Simulation summary

compound, symmetry, functional, result
TaWN2, "P31m, no. 157", DFT (PBEsol), unit-cell volume (12 atoms) 131.7 Å³; volume per atom 10.97 Å³
Ge3Se4O2, "P1, no. 1", r2SCAN-L, unit-cell volume 210.9 Å³; number of atoms in the cell 9
NaAgN2O4, "Cm, no. 8", DFT (PBE), unit-cell volume 244.0 Å³; number of atoms in the cell 16
ZnFeSe2, "P-1, no. 2", r2SCAN+rVV10, unit-cell volume (Z = 4) 352.0 Å³; volume per atom 22.00 Å³
ordered Sr0.5Ca0.5As, "P-6m2, no. 187", SCAN, unit-cell volume 114.7 Å³; number of atoms in the cell 4
TiRhNi2, I4/mmm, r2SCAN meta-GGA, unit-cell volume 99.23 Å³; number of atoms in the cell 8
MnZrO3, R-3, r2SCAN+U, unit-cell volume (hexagonal axes) 369.9 Å³; number of atoms in the cell 30; volume per atom 12.33 Å³
La6N2Se3S, "C2, no. 5", DFT (PBEsol), unit-cell volume (24 atoms) 565.6 Å³; volume per atom 23.57 Å³